Task: estimate the r²SCAN+D3(BJ) result for Na2LiSb [F-43m].
Answer: energy of formation -0.62 eV per atom

Task: estimate the r²SCAN result for MgPd5Al [P4/mmm, No. 123].
Answer: resistivity times mean free path along worst axis 12.9 ×10⁻¹⁶ Ω m²

Task: estimate the r²SCAN result for SrYMgZr2N5 [R3m, No. 160].
Answer: net moment 0.00 μB per atom

Task: estimate the r²SCAN+rVV10 result for InBS3 [P2_1/c, No. 14].
Answer: energy of formation -0.37 eV per atom

Task: estimate the r²SCAN+rVV10 result for MnAuTe2 [P2_1/m, No. 11].
Answer: mean Bader charge (Mn) 0.93 e, mean Bader charge (Au) -0.15 e and mean Bader charge (Te) -0.39 e

Task: estimate the HSE06 result for LaNiPtGa [R3m, No. 160].
Answer: lowest optical phonon at the zone centre (negative if imaginary) 82.87 cm⁻¹

Q: What does r²SCAN give for Ni5Zn [Cmmm]?
A: The elastic constant (C11) is 267 GPa, the elastic constant (C12) is 164 GPa, the elastic constant (C13) is 164 GPa, the elastic constant (C22) is 259 GPa, the elastic constant (C23) is 166 GPa and the elastic constant (C33) is 266 GPa.

Task: estimate the r²SCAN+SOC result for p-type carriers in Ba3Al3P5 [R-3c, No. 167].
Answer: Seebeck coefficient at 900 K (doping 1e+18 per cm³) 690 μV/K, Seebeck coefficient at 900 K (doping 1e+19 per cm³) 491 μV/K, Seebeck coefficient at 900 K (doping 1e+20 per cm³) 292 μV/K and Seebeck coefficient at 900 K (doping 1e+21 per cm³) 92 μV/K

Q: What does r²SCAN+SOC give for electrons in the conduction band of AgHg2AlTe4 [I-42m, No. 121] (remark: The undoped crystal's own electrons and holes change the coefficient by 10 μV/K or more up to 10¹⁸ per cm³ at 600 K and up to 10¹⁸ at 900 K, and the second set's often at heavier doping and lower temperature too. Those values hang on the gap, and on giving electrons and holes the same relaxation time. r2SCAN usually makes a gap too narrow. HSE06 gives these bands a gap of 0.74 eV)?
A: The Seebeck coefficient at 900 K (doping 1e+18 per cm³) is -186 μV/K, the Seebeck coefficient at 900 K (doping 1e+19 per cm³) is -160 μV/K and the Seebeck coefficient at 900 K (doping 1e+20 per cm³) is -108 μV/K.

Q: What does HSE06+BSE give for RhC6N6H3 [P-31m] (-1.2% biaxial strain in the (0001) plane)?
A: The refractive index at 589 nm with excitons is 1.772.

Q: What does r²SCAN give for Ni12AlP3 [P4/mmm, No. 123] (at 6 GPa)?
A: The volume is 10.2 Å³ per atom.

Q: What does r²SCAN give for Ba3RhCu [P2_1/m, No. 11]?
A: The colour CIELAB (L*) is 76, the colour CIELAB (a*) is -3, the colour CIELAB (b*) is 2 and the colour CIELAB (C*) is 4.

Q: What does r²SCAN+U give for NiCrO4·H2O [C2/c, No. 15] (at T = 300 K)?
A: The lattice thermal conductivity within one 100 nm grain (a) is 3.4 W/(m K), the lattice thermal conductivity within one 100 nm grain (b) is 3.2 W/(m K) and the lattice thermal conductivity within one 100 nm grain (c) is 2.2 W/(m K).

Task: estimate the r²SCAN and r²SCAN+rVV10 result for GeO [Pmn2_1, No. 31] (remark: signs depend on the cell's orientation).
Answer: electrons' part of the Pockels coefficient (r33) -2.34 pm/V, electrons' part of the Pockels coefficient (r23) -2.84 pm/V, electrons' part of the Pockels coefficient (r42) -2.34 pm/V, electrons' part of the Pockels coefficient (r13) 0.53 pm/V and electrons' part of the Pockels coefficient (r51) 0.53 pm/V

Q: What does HSE06 give for Mn3NbO8 [Cc, No. 9]?
A: The calculated band gap is 2.33 eV.

Q: What does r²SCAN give for Ca3Pt2Ga3 [Cmcm, No. 63]?
A: The interband ε2 (0.5 eV) is 88, the interband ε2 (0.75 eV) is 46, the interband ε2 (1 eV) is 35, the interband ε2 (1.25 eV) is 25, the interband ε2 (1.5 eV) is 16 and the interband ε2 (2 eV) is 11.

Q: What does r²SCAN+rVV10 give for Ba4PdAg [C2/c, No. 15]?
A: The resistivity times mean free path along worst axis is 38.0 ×10⁻¹⁶ Ω m² and the spin polarisation of current is 20 %.

Task: estimate the r²SCAN, against HSE06's band edges result for Ba on the La site in La3YO6 [R-3, No. 148].
Answer: defect's acceptor level, above the valence-band top 0.88 eV and defect's deepest level, from the nearer band edge 0.88 eV

Q: What does r²SCAN give for Ru2PtGa4 [I4/mmm]?
A: The interband ε2 (0.5 eV) is 96, the interband ε2 (0.75 eV) is 35, the interband ε2 (1 eV) is 20, the interband ε2 (1.25 eV) is 18, the interband ε2 (1.5 eV) is 28 and the interband ε2 (2 eV) is 14.

Q: What does PBEsol give for In4Al2P5As [P3m1, No. 156] ((0001) plane strained biaxially by +1.6%)?
A: The mean electron mass is 0.07 electron masses.

Task: estimate the rSCAN result for BaPbO2 [Pmc2_1, No. 26] (remark: doubtful).
Answer: mean electron mass 0.56 electron masses

Q: What does r²SCAN+rVV10 give for Ba3Se2S [Immm] (at 300 K)?
A: The lattice thermal conductivity is 5.3 W/(m K), the isotopically pure lattice thermal conductivity is 5.4 W/(m K), the lattice thermal conductivity in 100 nm grains is 3.3 W/(m K), the lattice thermal diffusivity is 4.6 mm²/s, the isochoric heat capacity is 1.16 MJ/(m³ K) and the heat capacity weighted anharmonic linewidth percent of frequency is 1.6.

Task: estimate the HSE06 result for B(010) [Pnnm, No. 58] (top layer B (out of 3 B), then 2 B (out of 3 B), 2 B, 2 B, 2 B, 2 B, 3 B, 3 B and 2 B, from the bulk band edges).
Answer: surface ionization energy 6.34 eV

Q: What does r²SCAN+SOC give for Rb2LiRhF6 [Fm-3m, No. 225]?
A: The valence spin splitting is 0.00 meV, the valence spin splitting coefficient α is 0.00 eV Å, the conduction spin splitting is 0.00 meV and the conduction spin splitting coefficient α is 0.00 eV Å.